Calculated properties

| Compound | Space group | Functional | Magnetic moment per formula unit [μB] |
|---|---|---|---|
| BeMgS$_2$ | I$\bar{4}$2d, tetragonal | HSE06 hybrid DFT | 0.00 |
| MnCuCsF$_5$ | Imma, orthorhombic | r2SCAN meta-GGA | 4.0 |
| Ti$_3$RhSe$_6$ | P$\bar{3}$1m, trigonal | r2SCAN meta-GGA | 0.00 |
| GdSb$_2$ | Cmce, orthorhombic | r2SCAN+rVV10 | 0.00 |
| Th$_3$La$_2$N$_4$ | R$\bar{3}$m, rhombohedral | r2SCAN meta-GGA | 1.24 |
| Co$_3$MnGe$_2$ | P$\bar{3}$m1, trigonal | r2SCAN meta-GGA | 6.23 |
| YSr$_2$AgS$_4$ | Cmmm, orthorhombic | r2SCAN meta-GGA | 0.00 |
| BaGa2O3S | Imm2 | HSE06 hybrid DFT | 0.00 |